Calculated properties

r2SCAN+rVV10 predicts that Ba2ZrSe2S2 (space group I4/mmm) has an energy above the convex hull of 0.0 meV/atom, an E_coh per atom of 5.36 eV/atom and a crystallographic density D_x of 4.82 g cm⁻³.
r2SCAN gives Nb2 P1 Rb1 S10 (space group Pc, monoclinic) an energy above the convex hull of 0.0 meV/atom, an E_coh per atom of 4.19 eV/atom and a crystallographic density D_x of 2.96 g cm⁻³.